Calculated properties

| Compound | Symmetry | Case | Method | Remark | Result |
|---|---|---|---|---|---|
| orthorhombic barium germanate | - | valence-band holes | r2SCAN+SOC | The holes are so heavy that they may hop rather than move in bands, which the calculation assumes | thermopower at room temperature for a doping level of 1e+18 cm⁻³ 787 μV K⁻¹; thermopower at room temperature for a doping level of 1e+19 cm⁻³ 588 μV K⁻¹; thermopower at room temperature for a doping level of 1e+20 cm⁻³ 391 μV K⁻¹; thermopower at room temperature for a doping level of 1e+21 cm⁻³ 199 μV K⁻¹ |
| CuGePS | R3m, No. 160 | electron transport | r2SCAN+SOC | The undoped crystal's own electrons and holes change the coefficient by 10 μV/K or more up to 10¹⁹ per cm³ at 300 K, up to 10²⁰ at 600 K and up to 10²⁰ at 900 K, and the second set's often at heavier doping and lower temperature too. Those values hang on the gap, and on giving electrons and holes the same relaxation time. r2SCAN usually makes a gap too narrow. HSE06 gives these bands a gap of 0.63 eV | thermopower at room temperature for a doping level of 1e+18 cm⁻³ -89 μV K⁻¹; thermopower at room temperature for a doping level of 1e+19 cm⁻³ -146 μV K⁻¹; thermopower at room temperature for a doping level of 1e+20 cm⁻³ -108 μV K⁻¹; thermopower at room temperature for a doping level of 1e+21 cm⁻³ -37 μV K⁻¹ |
| AsSe2 | C2/m, No. 12 | valence-band holes | r2SCAN+SOC | The undoped crystal's own electrons and holes change the coefficient by 10 μV/K or more up to 10¹⁹ per cm³ at 900 K, and the second set's often at heavier doping and lower temperature too. Those values hang on the gap, and on giving electrons and holes the same relaxation time. r2SCAN usually makes a gap too narrow. HSE06 gives these bands a gap of 1.08 eV | thermopower at room temperature for a doping level of 1e+18 cm⁻³ 582 μV K⁻¹; thermopower at room temperature for a doping level of 1e+19 cm⁻³ 385 μV K⁻¹; thermopower at room temperature for a doping level of 1e+20 cm⁻³ 195 μV K⁻¹; thermopower at room temperature for a doping level of 1e+21 cm⁻³ 57 μV K⁻¹ |
| molybdenum difluoride dioxide | Cmcm, No. 63 | electron transport | r2SCAN+SOC | - | thermopower at room temperature for a doping level of 1e+18 cm⁻³ -609 μV K⁻¹; thermopower at room temperature for a doping level of 1e+19 cm⁻³ -411 μV K⁻¹; thermopower at room temperature for a doping level of 1e+20 cm⁻³ -214 μV K⁻¹; thermopower at room temperature for a doping level of 1e+21 cm⁻³ -66 μV K⁻¹ |
| ZnWN2 | P6_3/mmc, No. 194 | electron transport | HSE06+SOC | - | thermopower at room temperature for a doping level of 1e+18 cm⁻³ -550 μV K⁻¹; thermopower at room temperature for a doping level of 1e+19 cm⁻³ -353 μV K⁻¹; thermopower at room temperature for a doping level of 1e+20 cm⁻³ -168 μV K⁻¹; thermopower at room temperature for a doping level of 1e+21 cm⁻³ -48 μV K⁻¹ |
| InGaSnO5 | P2/m | electrons | r2SCAN+SOC | - | thermopower at room temperature for a doping level of 1e+18 cm⁻³ -318 μV K⁻¹; thermopower at room temperature for a doping level of 1e+19 cm⁻³ -139 μV K⁻¹; thermopower at room temperature for a doping level of 1e+20 cm⁻³ -37 μV K⁻¹ |
| BaGa2O3S | Imm2, No. 44 | electron transport | HSE06+SOC | - | thermopower at room temperature for a doping level of 1e+18 cm⁻³ -359 μV K⁻¹; thermopower at room temperature for a doping level of 1e+19 cm⁻³ -174 μV K⁻¹; thermopower at room temperature for a doping level of 1e+20 cm⁻³ -50 μV K⁻¹ |
| cadmium pyroborate | P-1, No. 2 | electron transport | r2SCAN+SOC | - | thermopower at room temperature for a doping level of 1e+18 cm⁻³ -387 μV K⁻¹; thermopower at room temperature for a doping level of 1e+19 cm⁻³ -198 μV K⁻¹; thermopower at room temperature for a doping level of 1e+20 cm⁻³ -61 μV K⁻¹ |
| PdSb2S4 | P2_1/c, No. 14 | valence-band holes | r2SCAN+SOC | The undoped crystal's own electrons and holes change the coefficient by 10 μV/K or more up to 10¹⁹ per cm³ at 900 K, and the second set's often at heavier doping and lower temperature too. Those values hang on the gap, and on giving electrons and holes the same relaxation time. r2SCAN usually makes a gap too narrow. HSE06 gives these bands a gap of 1.40 eV | thermopower at room temperature for a doping level of 1e+18 cm⁻³ 439 μV K⁻¹; thermopower at room temperature for a doping level of 1e+19 cm⁻³ 246 μV K⁻¹; thermopower at room temperature for a doping level of 1e+20 cm⁻³ 88 μV K⁻¹; thermopower at room temperature for a doping level of 1e+21 cm⁻³ 22 μV K⁻¹ |
| CaPdTe | P6_3/mmc, No. 194 | electron transport | r2SCAN+SOC | The undoped crystal's own electrons and holes change the coefficient by 10 μV/K or more up to 10¹⁸ per cm³ at 300 K, up to 10¹⁹ at 600 K and up to 10²⁰ at 900 K, and the second set's often at heavier doping and lower temperature too. Those values, of which some even have their sign reversed, hang on the gap, and on giving electrons and holes the same relaxation time. r2SCAN usually makes a gap too narrow. HSE06 gives these bands a gap of 0.14 eV | thermopower at room temperature for a doping level of 1e+18 cm⁻³ -104 μV K⁻¹; thermopower at room temperature for a doping level of 1e+19 cm⁻³ -98 μV K⁻¹; thermopower at room temperature for a doping level of 1e+20 cm⁻³ -107 μV K⁻¹; thermopower at room temperature for a doping level of 1e+21 cm⁻³ -102 μV K⁻¹ |
| YSbSe3 | P21/m | holes | r2SCAN+SOC | The undoped crystal's own electrons and holes change the coefficient by 10 μV/K or more up to 10¹⁸ per cm³ at 900 K, and the second set's often at heavier doping and lower temperature too. Those values hang on the gap, and on giving electrons and holes the same relaxation time. r2SCAN usually makes a gap too narrow. HSE06 gives these bands a gap of 1.27 eV | thermopower at room temperature for a doping level of 1e+18 cm⁻³ 478 μV K⁻¹; thermopower at room temperature for a doping level of 1e+19 cm⁻³ 282 μV K⁻¹; thermopower at room temperature for a doping level of 1e+20 cm⁻³ 106 μV K⁻¹; thermopower at room temperature for a doping level of 1e+21 cm⁻³ 29 μV K⁻¹ |
| Pb4SeBr6 | Imm2, No. 44 | electron transport | r2SCAN+SOC | - | thermopower at room temperature for a doping level of 1e+18 cm⁻³ -441 μV K⁻¹; thermopower at room temperature for a doping level of 1e+21 cm⁻³ -31 μV K⁻¹ |
| Ba2Ag2SbP | P-6m2, No. 187 | valence-band holes | HSE06+SOC | - | thermopower at room temperature for a doping level of 1e+18 cm⁻³ 279 μV K⁻¹; thermopower at room temperature for a doping level of 1e+19 cm⁻³ 117 μV K⁻¹; thermopower at room temperature for a doping level of 1e+20 cm⁻³ 49 μV K⁻¹ |
| ZrTi2Ni2Pd2As4 | Pm, No. 6 | valence-band holes | r2SCAN+SOC | The undoped crystal's own electrons and holes change the coefficient by 10 μV/K or more up to 10²⁰ per cm³ at 300 K, up to 10²¹ at 600 K and up to 10²¹ at 900 K, and the second set's often at heavier doping and lower temperature too. Those values, of which some even have their sign reversed, hang on the overlap, and on giving electrons and holes the same relaxation time. r2SCAN can close a real gap. HSE06 gives these bands no gap | thermopower at room temperature for a doping level of 1e+18 cm⁻³ -7 μV K⁻¹; thermopower at room temperature for a doping level of 1e+19 cm⁻³ -6 μV K⁻¹; thermopower at room temperature for a doping level of 1e+20 cm⁻³ 8 μV K⁻¹; thermopower at room temperature for a doping level of 1e+21 cm⁻³ 49 μV K⁻¹ |
| Sr2Sb2O2Te3 | C2/m, No. 12 | valence-band holes | r2SCAN+SOC | The undoped crystal's own electrons and holes change the coefficient by 10 μV/K or more up to 10¹⁹ per cm³ at 600 K and up to 10¹⁹ at 900 K, and the second set's often at heavier doping and lower temperature too. Those values hang on the gap, and on giving electrons and holes the same relaxation time. r2SCAN usually makes a gap too narrow. HSE06 gives these bands a gap of 0.53 eV | thermopower at room temperature for a doping level of 1e+18 cm⁻³ 335 μV K⁻¹; thermopower at room temperature for a doping level of 1e+19 cm⁻³ 161 μV K⁻¹; thermopower at room temperature for a doping level of 1e+20 cm⁻³ 77 μV K⁻¹ |
| HgSbAs | R3m, No. 160 | electron transport | HSE06+SOC | - | thermopower at room temperature for a doping level of 1e+18 cm⁻³ -18 μV K⁻¹; thermopower at room temperature for a doping level of 1e+19 cm⁻³ -18 μV K⁻¹; thermopower at room temperature for a doping level of 1e+20 cm⁻³ -18 μV K⁻¹; thermopower at room temperature for a doping level of 1e+21 cm⁻³ -21 μV K⁻¹ |